{"compound": "Ga3SiCN3", "space_group": "Pm", "method": "r2SCAN meta-GGA", "volume of the unit cell (8 atoms) [Å³]": 88.56}
{"compound": "CsHgRbTe", "space_group": "F4̄3m, #216", "method": "HSE06 hybrid DFT", "volume of the conventional unit cell (Z = 4) [Å³]": 706.3, "volume per atom [Å³]": 44.15}
{"compound": "BaCaLi₄N₆Si₂Sr", "space_group": "C2, #5", "method": "r2SCAN meta-GGA", "conventional cell volume (Z = 2) [Å³]": 369.9}
{"compound": "AgO₄SbZn", "space_group": "I4̄, #82", "method": "DFT-LDA", "unit-cell volume (14 atoms) [Å³]": 213.9}
{"compound": "AsGaOSr", "space_group": "R3m, #160", "method": "r2SCAN meta-GGA", "volume of the unit cell (hexagonal axes, Z = 3) [Å³]": 251.6}
{"compound": "GdLaLiSbTe₂", "space_group": "Cmcm, #63", "method": "r2SCAN meta-GGA", "unit-cell volume [Å³]": 718.6, "number of atoms in the cell": 24}
{"compound": "ScAgHfS4", "space_group": "Imma", "method": "r2SCAN meta-GGA", "unit cell volume (Z = 4) [Å³]": 611.2}
{"compound": "Sn2Te3", "space_group": "R-3m", "method": "r2SCAN+rVV10", "unit cell volume (hexagonal axes) [Å³]": 478.2, "number of formula units Z": 3}